| Crystal | Symmetry | Functional | Remark | Net magnetic moment [μB/formula unit] |
|---|---|---|---|---|
| TaVO$_4$ | Cmmm | r2SCAN meta-GGA | - | 0.00 |
| Ca2Pb5Sb | P4/mmm | r2SCAN meta-GGA | - | 0.00 |
| MnFeNi$_2$ | P4/mmm | DFT (PBEsol) | - | 7.59 |
| K2CrOF5 | Cmcm | r2SCAN+U | the magnetic order is undecided | 0.00 |
| V2Sn2S5Se3 | Pm | rev-vdW-DF2 | another spin order may be lower | 1.45 |
| Co2Ni5Pd | Pm | DFT (PBEsol) | another spin order may be lower | 6.85 |
| Lu$_4$B$_2$O$_9$ | P2$_1$/m | HSE06 hybrid DFT | - | 0.00 |
| PuIn$_3$ | Pm$\bar{3}$m | HSEsol | - | 0.24 |
| Mn$_6$Co$_5$Pt | Immm | HSE06 hybrid DFT | - | 29.91 |
| Li$_2$PdO$_3$ | C2/m | r2SCAN+rVV10 | - | 0.00 |
| KRh$_2$S$_2$ | I4/mmm | r2SCAN meta-GGA | the magnetic order is undecided | 1.43 |
| CoPS$_4$ | C2/m | r2SCAN+rVV10 | - | 0.00 |